{"compound": "Cs3HfF7", "space_group": "Cm", "method": "DFT (r2SCAN)", "energy above hull [meV/atom]": 4, "cohesive energy [eV/atom]": 4.88, "density [g/cm³]": 5.05, "formation energy with spin-orbit coupling [eV/atom]": -3.556}
{"compound": "monoclinic LiMgBeH5", "space_group": "C2/c", "method": "DFT (r2SCAN)", "energy above hull [meV/atom]": 16, "cohesive energy [eV/atom]": 2.60, "density [g/cm³]": 1.04}
{"compound": "Ba2FePaS5", "space_group": "Cmc21", "method": "r²SCAN+rVV10", "energy above hull [meV/atom]": 29, "cohesive energy [eV/atom]": 5.42, "density [g/cm³]": 5.23, "formation energy with spin-orbit coupling [eV/atom]": -1.916}
{"compound": "TlIn5I6", "space_group": "C2/m", "method": "r²SCAN+rVV10", "energy above hull [meV/atom]": 55, "cohesive energy [eV/atom]": 2.53, "density [g/cm³]": 5.20, "formation energy with spin-orbit coupling [eV/atom]": -0.473}
{"compound": "orthorhombic SnGeSe2", "space_group": "Pmc21", "method": "r²SCAN+rVV10", "energy above hull [meV/atom]": 21, "cohesive energy [eV/atom]": 3.57, "density [g/cm³]": 5.73, "formation energy with spin-orbit coupling [eV/atom]": -0.333}
{"compound": "CsCuCl6", "space_group": "P-1", "method": "r²SCAN+rVV10", "energy above hull [meV/atom]": 55, "cohesive energy [eV/atom]": 2.55, "density [g/cm³]": 2.97}
{"compound": "C15H9BrN2O3S", "space_group": "P-1", "method": "r²SCAN+rVV10", "energy above hull [meV/atom]": 381, "cohesive energy [eV/atom]": 5.19, "density [g/cm³]": 1.84}
{"compound": "monoclinic CsLiHgCl4", "space_group": "P21/m", "method": "r²SCAN+rVV10", "energy above hull [meV/atom]": 63, "cohesive energy [eV/atom]": 2.82, "density [g/cm³]": 4.04, "formation energy with spin-orbit coupling [eV/atom]": -1.617}
{"compound": "BaCoRuO6", "space_group": "P312", "method": "r²SCAN+U", "energy above hull [meV/atom]": 45, "density [g/cm³]": 5.23}
{"compound": "rhombohedral AlTc3O12", "space_group": "R3c", "method": "DFT (r2SCAN)", "energy above hull [meV/atom]": 0.0, "cohesive energy [eV/atom]": 5.26, "density [g/cm³]": 3.17}
{"compound": "trigonal YScCF2", "space_group": "P3m1", "method": "DFT (r2SCAN)", "energy above hull [meV/atom]": 61, "cohesive energy [eV/atom]": 6.16, "density [g/cm³]": 4.59}
{"compound": "monoclinic Rb2Cu3NiF12", "space_group": "C2", "method": "r²SCAN+U", "energy above hull [meV/atom]": 0.0, "density [g/cm³]": 4.16}
{"compound": "monoclinic CsTlAs", "space_group": "C2/m", "method": "r²SCAN+rVV10", "energy above hull [meV/atom]": 15, "cohesive energy [eV/atom]": 2.47, "density [g/cm³]": 6.13, "formation energy with spin-orbit coupling [eV/atom]": -0.406}
{"compound": "vaterite-type YBO3", "space_group": "C2/c", "method": "DFT (r2SCAN)", "energy above hull [meV/atom]": 0.0, "cohesive energy [eV/atom]": 7.14, "density [g/cm³]": 4.50}
{"compound": "KZnScCl6", "space_group": "P-31c", "method": "r²SCAN+rVV10", "energy above hull [meV/atom]": 15, "cohesive energy [eV/atom]": 3.74, "density [g/cm³]": 2.51}
{"compound": "Ba2La3Cr3Ti2O15", "space_group": "Cmmm", "method": "r²SCAN+U", "energy above hull [meV/atom]": 22, "density [g/cm³]": 6.49}